Simulation summary

Within DFT-r2SCAN, AsGeLiMgMn2 (Pmma, No. 51) is found to have a largest atomic moment of 3.68 μB, a magnetisation of 0.00 T, a size of the spin polarisation at Fermi level of 0.00 % and a lead of parallel spins over the best other order of -272.2 meV per magnetic atom.
Within r²SCAN+U, As2CoO4 (P42/mbc, No. 135) is found to have a largest atomic moment of 2.59 μB, a magnetisation of 0.00 T and a lead of parallel spins over the best other order of -6 meV per magnetic atom.
nickel diselenide (NiSe2) (R-3m, No. 166) was studied in r²SCAN+rVV10 (remark: the magnetic order is undecided), where its largest atomic moment equals 0.14 μB, its magnetisation equals 0.03 T, its size of the spin polarisation at Fermi level equals 38 % and its lead of parallel spins over the best other order equals 0.9 meV per magnetic atom.
Within DFT-r2SCAN, ordered FeGe0.2Si0.8 (P-3m1, No. 164) is found to have a largest atomic moment of 1.56 μB, a magnetisation of 0.00 T, a size of the spin polarisation at Fermi level of 0.00 % and a lead of parallel spins over the best other order of -68 meV per magnetic atom.
Within DFT-r2SCAN, Al10F36MgNiTl2 (P-1, No. 2) (remark: the magnetic order is undecided) is found to have a largest atomic moment of 1.73 μB, a magnetisation of 0.04 T and a lead of parallel spins over the best other order of 0.0 meV per magnetic atom.
Within DFT-r2SCAN, VOs (Pm-3m) is found to have a largest atomic moment of 0.82 μB, a magnetisation of 0.31 T, a size of the spin polarisation at Fermi level of 65 % and a lead of parallel spins over the best other order of 41 meV per magnetic atom.
GaZrO4 (C2/m) was studied in r²SCAN+rVV10, where its largest atomic moment equals 0.56 μB, its magnetisation equals 0.00 T and its lead of parallel spins over the best other order equals -11 meV per magnetic atom.
Co7W (P-6m2, No. 187) was studied in DFT-r2SCAN, where its largest atomic moment equals 2.03 μB, its magnetisation equals 1.15 T, its size of the spin polarisation at Fermi level equals 50 % and its lead of parallel spins over the best other order equals 64 meV per magnetic atom.
AlCo3Fe2 (P-3m1, No. 164) was studied in DFT-r2SCAN, where its largest atomic moment equals 3.00 μB, its magnetisation equals 1.71 T, its size of the spin polarisation at Fermi level equals 100 % and its lead of parallel spins over the best other order equals 142 meV per magnetic atom.
sodium hexafluorovanadate(III) (Na3VF6) (Ia-3, No. 206) was studied in DFT-HSE06 (remark: the magnetic order is undecided), where its largest atomic moment equals 1.56 μB, its magnetisation equals 0.17 T and its lead of parallel spins over the best other order equals 0.0 meV per magnetic atom.
Fe16Hf6Si7 (Fm-3m, No. 225) was studied in DFT-r2SCAN, where its largest atomic moment equals 2.41 μB, its magnetisation equals 0.00 T, its size of the spin polarisation at Fermi level equals 0.00 % and its lead of parallel spins over the best other order equals -18 meV per magnetic atom.
Experimentally, NdFeO3 (Pnma) has an ordered moment of 4.57 μB (for Fe, 43 K) and a saturation magnetisation of 0.00616 T (orthoferrite (perovskite), 298 K, weak net moment of canted antiferromagnet). orthorhombic neodymium orthoferrite was studied in DFT-r2SCAN (remark: 4f moments left out), where its largest atomic moment equals 3.80 μB, its magnetisation equals 0.00 T and its lead of parallel spins over the best other order equals -300 meV per magnetic atom.
Within r²SCAN+U, NaO7V3 (C2, No. 5) is found to have a largest atomic moment of 1.45 μB, a magnetisation of 0.17 T and a lead of parallel spins over the best other order of 4 meV per magnetic atom.
Within DFT-r2SCAN, HfLiMnSe4 (Imma, No. 74) is found to have a largest atomic moment of 3.87 μB, a magnetisation of 0.00 T and a lead of parallel spins over the best other order of -10 meV per magnetic atom.
B4CrTi (Immm, No. 71) was studied in DFT-r2SCAN, where its largest atomic moment equals 1.98 μB, its magnetisation equals 0.44 T, its size of the spin polarisation at Fermi level equals 12 % and its lead of parallel spins over the best other order equals 32 meV per magnetic atom.
Within DFT-r2SCAN, Se4V3 (P63/m, No. 176) is found to have a largest atomic moment of 1.92 μB, a magnetisation of 0.00 T, a size of the spin polarisation at Fermi level of 0.00 % and a lead of parallel spins over the best other order of -58 meV per magnetic atom.
CoPb4Pd4Zr4 (P-43m, No. 215) was studied in DFT-r2SCAN, where its largest atomic moment equals 1.84 μB, its magnetisation equals 0.00 T, its size of the spin polarisation at Fermi level equals 0.00 % and its lead of parallel spins over the best other order equals -11 meV per magnetic atom.
TaVMnCo2NiSb3 (Cm) was studied in DFT-r2SCAN, where its largest atomic moment equals 4.05 μB, its magnetisation equals 0.46 T, its size of the spin polarisation at Fermi level equals 100 % and its lead of parallel spins over the best other order equals 32 meV per magnetic atom.
Within DFT-r2SCAN, LiMn2GaGe2 (P4mm) is found to have a largest atomic moment of 3.52 μB, a magnetisation of 0.00 T, a size of the spin polarisation at Fermi level of 0.00 % and a lead of parallel spins over the best other order of -92 meV per magnetic atom.
O32Ti17 (Imm2, No. 44) was studied in DFT-r2SCAN (remark: the magnetic order is undecided), where its largest atomic moment equals 0.20 μB, its magnetisation equals 0.01 T and its size of the spin polarisation at Fermi level equals 0.00 %.
Within r²SCAN+U, Mg7VO8 (R-3m) is found to have a largest atomic moment of 2.16 μB, a magnetisation of 0.00 T and a lead of parallel spins over the best other order of -331 meV per magnetic atom.
Within r²SCAN+U, InTiF4 (Pnma) is found to have a largest atomic moment of 0.70 μB, a magnetisation of 0.00 T and a lead of parallel spins over the best other order of -10 meV per magnetic atom.
Within DFT-r2SCAN, AgBa2O8P2 (C2/m, No. 12) is found to have a largest atomic moment of 0.44 μB, a magnetisation of 0.00 T and a lead of parallel spins over the best other order of -41 meV per magnetic atom.
Within DFT-r2SCAN, La4OSn2 (I4/mmm, No. 139) is found to have a largest atomic moment of 0.19 μB, a magnetisation of 0.09 T and a size of the spin polarisation at Fermi level of 47 %.